DFT results

| Compound | Theory | Remark | Result |
|---|---|---|---|
| rhombohedral Ga2O3(10-11) covered by tetragonal BaO2(001) | r²SCAN+rVV10 | - | work of separation 0.66 J/m²; shortest distance across 1.94 Å; interface dipole -1.57 eV |
| tetragonal Ga2Te5(121) covered by tetragonal Ba2Nb5O9(001) | r²SCAN+rVV10 | this method failed a lab check: work of separation | work of separation 1.12 J/m² |
| tetragonal BaTiO3(100) covered by trigonal ThCu2P2(0001) | r²SCAN+rVV10 | - | work of separation 0.91 J/m²; shortest distance across 2.04 Å; interface dipole 0.10 eV |
| I4/mcm CuAl2(211) on I4/mmm Hf3Te2(001) | r²SCAN+rVV10 | - | work of separation 0.624 J/m²; shortest distance across 2.60 Å; contact potential 0.183 eV |
| chalcopyrite AgInTe2(110) covered by cubic TaN(100), coincidence cell 2 | r²SCAN+rVV10 | this method failed a lab check: work of separation | work of separation 1.11 J/m² |
| trigonal NiTe2(0001) covered by cubic CoSi(111) | r²SCAN+rVV10 | - | work of separation 1.94 J/m²; shortest distance across 2.47 Å; contact potential 0.36 eV |
| interface between Pt(111) and LaInO3(100) (orthorhombic perovskite type) | r²SCAN+rVV10 | this method failed a lab check: a work of adhesion's change between two substrates | work of separation 1.69 J/m²; work of adhesion (at most twice the metal's surface energy) 1.69 J/m²; contact angle 101 degrees |
| cubic BAs(111)B covered by antifluorite Li2O(111) | r²SCAN+rVV10 | - | work of separation 1.98 J/m²; shortest distance across 1.37 Å; interface dipole -4.69 eV |
| trigonal ZrS2(0001) covered by cubic ErSb(100) | r²SCAN+rVV10 | this method failed a lab check: work of separation | work of separation 0.53 J/m² |
| NiAl(110) on Al-ended V2AlC(0001) (211 MAX structure) | r²SCAN+rVV10 | - | work of separation 3.08 J/m²; work of adhesion (at most twice the metal's surface energy) 3.08 J/m²; contact angle 57 degrees; spacing 2.16 Å |
| interface between TiN(001) and Ta-terminated Ta2N(10−11) (ε-Fe2N type) | r²SCAN+rVV10 | - | work of separation 2.87 J/m²; work of adhesion (at most twice the metal's surface energy) 2.87 J/m²; contact angle 52 degrees; spacing 1.81 Å |
| cubic LaN(100) covered by tetragonal BiOI(001) | r²SCAN+rVV10 | - | work of separation 0.53 J/m²; shortest distance across 3.45 Å |
| cubic TaC(100) covered by cubic SrMg(100) | r²SCAN+rVV10 | - | work of separation 1.75 J/m²; shortest distance across 2.12 Å; contact potential -0.74 eV |
| Pt(111) on AlN(11−20) (wurtzite structure) | r²SCAN+rVV10 | this method failed its lab check | work of separation 2.35 J/m²; work of adhesion (at most twice the metal's surface energy) 2.35 J/m²; contact angle 83 degrees |
| Fm-3m Al(111) on C2/c SrGeO3(10-1) | r²SCAN+rVV10 | this method failed a lab check: work of separation | work of separation 0.70 J/m² |
| Fm-3m PtSn2(111) on P63/mmc Mg(0001) | r²SCAN+rVV10 | - | work of separation 1.14 J/m²; shortest distance across 2.78 Å; contact potential 0.45 eV |
| orthorhombic ZnSiN2(010) covered by trigonal AlPO4(10-10) | r²SCAN+rVV10 | - | work of separation 1.26 J/m²; shortest distance across 1.78 Å; interface dipole -0.432 eV |
| hexagonal HfB2(0001) covered by α-Pt2Si(112) | r²SCAN+rVV10 | - | work of separation 4.68 J/m²; shortest distance across 2.65 Å; contact potential 0.48 eV |
| tetragonal K2PtCl4(111) covered by hexagonal NbSi2(10-10) | r²SCAN+rVV10 | this method failed a lab check: work of separation | work of separation 1.70 J/m² |
| F-43m AlP(110) on Pnma Ca2GeO4(010) | r²SCAN+rVV10 | - | work of separation 1.71 J/m²; shortest distance across 1.81 Å; interface dipole 2.51 eV |
| tetragonal Ba3SiO5(001) covered by cubic YN(100) | r²SCAN+rVV10 | - | work of separation 0.858 J/m²; shortest distance across 2.14 Å; interface dipole 2.14 eV |
| tetragonal ZnSnAs2(110) covered by 1T-PdTe2(0001) | r²SCAN+rVV10 | this method failed a lab check: work of separation | work of separation 0.57 J/m² |
| orthorhombic InBr(111) covered by tetragonal AgAlS2(110) | r²SCAN+rVV10 | - | work of separation 0.62 J/m²; shortest distance across 2.42 Å; interface dipole 0.95 eV |
| Pm-3m BaZrO3(100) on P-3m1 TiS2(0001) | r²SCAN+rVV10 | - | work of separation 0.56 J/m²; shortest distance across 2.86 Å; interface dipole -0.70 eV |
| TaN(10-10) (P-62m) covered by hexagonal Sc5Si3(10-10) | r²SCAN+rVV10 | - | work of separation 3.88 J/m²; shortest distance across 2.09 Å; contact potential -0.69 eV |
| Pnma ZrPtGe(100) on P42/nmc HfO2(001) | r²SCAN+rVV10 | this method failed a lab check: work of separation | work of separation 2.40 J/m² |
| CuZn(110) on TiN(110) (rock salt structure) | r²SCAN+rVV10 | - | work of separation 2.84 J/m²; work of adhesion (at most twice the metal's surface energy) 2.84 J/m²; contact angle 40.9 degrees; spacing 2.14 Å |
| Fm-3m TaC(100) on I41/amd Mo2N(001) | r²SCAN+rVV10 | - | work of separation 4.04 J/m²; shortest distance across 2.15 Å; contact potential -0.0615 eV |
| F-43m SiC(110) on Fm-3m ScN(100), fit 2 | r²SCAN+rVV10 | - | work of separation 2.39 J/m²; shortest distance across 1.88 Å; interface dipole 2.59 eV |
| rhombohedral RbDyO2(0001) covered by cubic BaTe(100) | r²SCAN+rVV10 | - | work of separation 0.157 J/m²; shortest distance across 3.80 Å; interface dipole 0.987 eV |
| tetragonal CoGa3(111) covered by hexagonal Ti2AlC(0001) | r²SCAN+rVV10 | - | work of separation 3.87 J/m²; shortest distance across 2.58 Å; contact potential 0.30 eV |
| hexagonal AlN(11-20) covered by hexagonal BaNiO3(10-10) | r²SCAN+rVV10 | - | work of separation 0.932 J/m²; shortest distance across 1.97 Å; interface dipole -2.66 eV |